Simulation summary

Tl3NbS4 (space group P-1) by r²SCAN+rVV10 -> shortest Nb–S distance 2.27 Å, shortest Tl–S distance 3.04 Å
Pu₂BaCs₂O₇ (space group I4/mmm, no. 139) by r²SCAN+U -> shortest Pu–O distance 1.97 Å, shortest Ba–O distance 2.94 Å, shortest Cs–O distance 3.12 Å
BiSrSbO₆ (space group P3̄1c, no. 163) by r2SCAN meta-GGA -> shortest Sb–O distance 2.00 Å, shortest Bi–O distance 2.11 Å, shortest Sr–O distance 2.56 Å
La₄BaSb₅ (space group Immm, no. 71) by r²SCAN+rVV10 -> shortest La–Sb distance 3.21 Å, shortest Ba–Sb distance 3.31 Å
CrGaCl₂F (space group P4/mmm, no. 123) by r²SCAN+U -> shortest Cr–F distance 1.94 Å, shortest Cr–Cl distance 2.57 Å, shortest Ga–Cl distance 3.22 Å
Au₂CuY₃ (space group P3̄m1, no. 164) by r2SCAN meta-GGA -> shortest Y–Au distance 3.00 Å, shortest Y–Cu distance 3.04 Å
C₁₅H₁₆ClNO₂S (space group P1̄, no. 2) by r²SCAN+rVV10 -> shortest H–N distance 1.02 Å, shortest C–H distance 1.08 Å, shortest C–C distance 1.39 Å, shortest O–S distance 1.43 Å, shortest C–Cl distance 1.73 Å
NpAu₂K₂Te₄ (space group C2/m, no. 12) by r²SCAN+rVV10 -> shortest Au–Te distance 2.77 Å, shortest Np–Te distance 3.10 Å, shortest K–Te distance 3.47 Å
Ir2CuB2 (space group I4/mmm) by r2SCAN meta-GGA -> shortest B–B distance 2.05 Å, shortest Ir–B distance 2.13 Å, shortest Ir–Cu distance 2.63 Å
AlH3 (space group R-3c) by r2SCAN meta-GGA -> shortest Al–H distance 1.71 Å
Cu₄Hf₃Si₆ (space group I4/mmm, no. 139) by r2SCAN meta-GGA -> shortest Si–Si distance 2.29 Å, shortest Cu–Si distance 2.31 Å, shortest Hf–Si distance 2.72 Å
In₃Au₈Ca (space group R3m, no. 160) by r2SCAN meta-GGA -> shortest Au–Au distance 2.75 Å, shortest Au–In distance 3.10 Å, shortest Ca–Au distance 3.24 Å